Calculated properties

r2SCAN predicts that $\mathrm{O_{i}}$ in magnesium boron nitride (P6$_{3}$/mmc) has a lattice volume expansion due to a single oxygen interstitial of 5.2 Å³ and a change in the cell's net magnetic moment due to a single oxygen interstitial of 1.98 μ_B.
r2SCAN gives $\mathrm{O_{i}}$ in Cu1 Ga5 O8 (F$\bar{4}$3m) a lattice volume expansion due to a single oxygen interstitial of 3.0 Å³ and a change in the cell's net magnetic moment due to a single oxygen interstitial of 0.94 μ_B.